{"compound": "CdCN2 (01-12) (R-3m)/PdSe (110) (P42/mbc) heterojunction", "method": "r²SCAN+rVV10 with HSE06 band edges", "conduction band step from PdSe to CdCN2 [eV]": 2.89}
{"compound": "CuGaTe2 (110) (I-42d)/ZnTe (110) (F-43m) heterojunction", "method": "r²SCAN+rVV10 with dielectric-dependent hybrid r²SCAN band edges", "remark": "this method missed its lab check", "conduction band step from ZnTe to CuGaTe2 [eV]": -0.55}